Computed values

Crystal & Symmetry & Case & Functional & Remark & Electronic contribution to the thermal conductivity (WF law, PBEsol, 300 K) [W/mK] & Lattice thermal conductivity κ$_L$ in the a direction [W/mK] & Lattice contribution to the b-axis thermal conductivity [W/mK] & c-axis lattice thermal conductivity [W/mK] \\
\hline
Pd7Se2 & P21/c & at 300 K & r2SCAN & metallic, and in good metals electrons carry most of the heat; the lattice part leaves out scattering by electrons, so may be too high & 8.8 & 0.79 & 0.92 & 0.70 \\